formula & space group & method & iron 3d occupation number per atom & occupied Fe 3d band center relative to the valence band maximum [eV] & titanium 3d occupation number per atom & occupied Ti 3d band center relative to the valence band maximum [eV] & oxygen 2p occupation number per atom & occupied O 2p band center relative to the valence band maximum [eV] \\
\hline
monoclinic iron orthotitanate (Fe2TiO4) & C2/c & r2SCAN+U & 6.2 & -3.76 & 1.9 & -5.17 & 5.1 & -4.57 \\